First-principles data

compound	symmetry	theory	bulk modulus K [GPa]
BiCoF6	No. 2	r2SCAN+U	19